palladseite (Pd₁₇Se₁₅) by r²SCAN -> unscreened plasma energy of free electrons 1.49 eV, sunlight absorbed by an opaque piece 51 %, daylight through a 10 nm film 29 %, mean interband ε2 from 800 to 2500 nm 27
YScHf2As4 (P2/m) by r²SCAN -> resistivity times mean free path along worst axis 17.0 ×10⁻¹⁶ Ω m²